Computed values

r2SCAN with HSE06 band edges run on calcium cyanamide (R-3m), lanthanum dopant on a calcium site (remark: further charges may be stable) finished: E_ZPL (hole capture, initial charge -1) = 3.82 eV, reorganization energy for hole capture by the q = -1 defect = 1.07 eV, mean phonon energy ħω for hole capture at q = -1 = 94 meV, lower bound on the Huang–Rhys factor S for hole capture in charge state -1 = 11.4, classical hole capture barrier from the configuration coordinate diagram (initial charge -1) = 1.76 eV, luminescence peak if a centre of charge -1 captures a hole radiatively = 2.75 eV
r2SCAN+U run on BiNiO3 (R3) finished: energy above the convex hull = 37 meV per atom, mass per unit volume = 8.52 g/cm³, SOC-corrected formation energy = -1.080 eV atom⁻¹
r2SCAN meta-GGA run on YIrSn3 (I4mm) finished: bare Drude plasma energy = 3.19 eV, minimum unscreened ħω_p over polarizations = 3.13 eV, lowest plasmon frequency = 14.43 eV, solar absorptance αs (opaque) = 42 %, visible light transmittance of a 10 nm film = 19 %, spectral width of the hyperbolic regime = 0.00 eV
r2SCAN meta-GGA run on Cr1 Fe1 Nb2 (P4/mmm) finished: interband contribution to ε2 at 3 eV = 25, interband contribution to ε2 at 5 eV = 15
r2SCAN meta-GGA run on Ba1 Gd1 Li1 O3 (Cmcm) finished: 5p-projected electron count per Ba site in the occupied bands = 5.9, mean energy of the filled barium 5p states measured from the valence band edge = -11.02 eV, 5d-projected electron count per Gd site in the occupied bands = 1.3, mean energy of the filled gadolinium 5d states measured from the valence band edge = -1.95 eV, 4f-projected electron count per Gd site in the occupied bands = 7.1, mean energy of the filled gadolinium 4f states measured from the valence band edge = -1.96 eV
r2SCAN+U run on Ag2 F8 Fe1 Pb1 (P2/m) finished: average volume per atom = 14.6 Å^3/atom
r2SCAN+U run on NiPdPt2O6 (Cmmm) finished: density-of-states mass of conduction electrons = 4.4 m₀, conduction-band effective DOS at 300 K = 2.3e+20 cm^-3, gap to the next-higher conduction band in the same spin channel = 0.02 eV, effective hole mass = 1.5 m₀, hole DOS effective mass = 5.1 m₀, hole effective density of states (Nv) at 300 K = 2.9e+20 cm^-3
r2SCAN meta-GGA run on zinc tellurite (Pbca) finished: energy above the convex hull = 0.0 meV per atom, atomisation energy per atom = 3.78 eV atom⁻¹, mass per unit volume = 5.56 g/cm³, SOC-corrected formation energy = -1.316 eV atom⁻¹ [observed: density 5.31 g/cm³ (experimental, not X-ray density), formation enthalpy -717.4 kJ/mol (crystalline)]